Calculated properties

Task: estimate the r2SCAN result for Zr2RhIn (P4/mmm).
Answer: bulk elastic modulus 121 GPa

Q: What does r2SCAN give for Rh2TaIn (P4/mmm)?
A: The bulk elastic modulus is 196 GPa.

Task: estimate the r2SCAN+rVV10 result for La4AgSe2S (P2/m).
Answer: bulk elastic modulus 70 GPa

Task: estimate the r2SCAN result for MgSc2GeO6 (R3) (lattice parameters set to MgSc2HfO6 values).
Answer: bulk elastic modulus 115 GPa

Q: What does r2SCAN give for Sc6SnGe2Te3 (C2/m)?
A: The bulk elastic modulus is 68 GPa.

Q: What does r2SCAN give for LiAg(BF4)2 (P-3m1)?
A: The bulk elastic modulus is 40 GPa.

Q: What does r2SCAN+rVV10 give for Ag2CdGeTe3Se (Cm)?
A: The bulk elastic modulus is 45 GPa.

Task: estimate the MACE-MPA-0 (machine-learned potential) result for Ta4TiVO12 (Cm).
Answer: bulk elastic modulus 185 GPa

Task: estimate the r2SCAN+rVV10 result for Au2SnBi (Pmmn).
Answer: bulk elastic modulus 93 GPa

Task: estimate the r2SCAN result for SrPb(OH)2Br2 (Cm).
Answer: bulk elastic modulus 29 GPa

Task: estimate the r2SCAN result for NiAuGa (Cmcm).
Answer: bulk elastic modulus 137 GPa

Q: What does r2SCAN give for ScYN2 (P4/nmm)?
A: The bulk elastic modulus is 182 GPa.